Calculated properties

## Zr$_{2}$HfN [#194]
r²SCAN results
unit cell volume (8 atoms): 143.0 Å³
volume per atom: 17.87 Å³